Computed values

compound & symmetry & functional & result \\
\hline
Ti2MnAl & No. 123 & DFT-r2SCAN & energy above hull (E_hull) 51 meV atom⁻¹; atomisation energy per atom 4.36 eV per atom; N(E_F) 0.32 per eV per atom; bare Sommerfeld coefficient 2.96 mJ/(mol K²); D_calc 5.10 g/cm3 \\
Sr2MgAg16 & No. 160 & DFT-r2SCAN & energy above hull (E_hull) 16 meV atom⁻¹; atomisation energy per atom 2.82 eV per atom; N(E_F) 0.33 per eV per atom; bare Sommerfeld coefficient 14.8 mJ/(mol K²); D_calc 8.36 g/cm3 \\
MgRh3B & No. 194 & DFT-r2SCAN & energy above hull (E_hull) 66 meV atom⁻¹; atomisation energy per atom 5.24 eV per atom; N(E_F) 0.82 per eV per atom; bare Sommerfeld coefficient 9.65 mJ/(mol K²); D_calc 8.63 g/cm3 \\
Ca2AuGa3 & No. 69 & DFT-r2SCAN & energy above hull (E_hull) 26 meV atom⁻¹; atomisation energy per atom 3.35 eV per atom; N(E_F) 0.41 per eV per atom; bare Sommerfeld coefficient 5.82 mJ/(mol K²); D_calc 6.23 g/cm3; formation energy E_f calculated with spin–orbit coupling (SOC) -0.672 eV per atom \\
Y2PdGa2 & P4/mbm & DFT-r2SCAN & energy above hull (E_hull) 77 meV atom⁻¹; atomisation energy per atom 4.40 eV per atom; N(E_F) 0.58 per eV per atom; bare Sommerfeld coefficient 6.85 mJ/(mol K²); D_calc 6.70 g/cm3 \\
ZrGa & No. 63 & DFT-r2SCAN & energy above hull (E_hull) 0.0 meV atom⁻¹; atomisation energy per atom 4.99 eV per atom; N(E_F) 0.54 per eV per atom; bare Sommerfeld coefficient 2.54 mJ/(mol K²); D_calc 6.95 g/cm3 \\
La2In8Sn & No. 123 & DFT-r2SCAN & energy above hull (E_hull) 83 meV atom⁻¹; atomisation energy per atom 3.12 eV per atom; N(E_F) 0.49 per eV per atom; bare Sommerfeld coefficient 12.6 mJ/(mol K²); D_calc 7.06 g/cm3; formation energy E_f calculated with spin–orbit coupling (SOC) -0.363 eV per atom \\
ZrIrGa4 & Cmcm & DFT-r2SCAN & energy above hull (E_hull) 107 meV atom⁻¹; atomisation energy per atom 4.52 eV per atom; N(E_F) 0.32 per eV per atom; bare Sommerfeld coefficient 4.50 mJ/(mol K²); D_calc 9.22 g/cm3; formation energy E_f calculated with spin–orbit coupling (SOC) -0.483 eV per atom \\
Ca4SiSb & No. 123 & DFT-r2SCAN & energy above hull (E_hull) 22 meV atom⁻¹; atomisation energy per atom 3.37 eV per atom; N(E_F) 0.44 per eV per atom; bare Sommerfeld coefficient 6.24 mJ/(mol K²); D_calc 2.69 g/cm3; formation energy E_f calculated with spin–orbit coupling (SOC) -0.781 eV per atom \\
Ni3Au2Al2 & No. 166 & DFT-r2SCAN & energy above hull (E_hull) 99 meV atom⁻¹; atomisation energy per atom 4.32 eV per atom; N(E_F) 0.49 per eV per atom; bare Sommerfeld coefficient 8.19 mJ/(mol K²); D_calc 10.73 g/cm3; formation energy E_f calculated with spin–orbit coupling (SOC) -0.330 eV per atom \\
BaNp6F25 & No. 166 & r2SCAN+U & energy above hull (E_hull) 0.0 meV atom⁻¹; N(E_F) 0.34 per eV per atom; bare Sommerfeld coefficient 25.6 mJ/(mol K²); D_calc 7.24 g/cm3; DOS at the Fermi level (SOC included) 0.36 per eV per atom \\
Y2Pd12Ga7 & P-3 & DFT-r2SCAN & energy above hull (E_hull) 38 meV atom⁻¹; atomisation energy per atom 4.43 eV per atom; N(E_F) 0.44 per eV per atom; bare Sommerfeld coefficient 21.8 mJ/(mol K²); D_calc 9.29 g/cm3 \\